First-principles data

Compound; Symmetry; Theory; Result
H2HgNCl; Pmma; HSE06+D3; unit cell volume (10 atoms) 151.2 Å³
RbNaB2Cl8; R-3m; r2SCAN+rVV10; "unit cell volume (hexagonal axes) 849.2 Å³; number of atoms in the cell 36"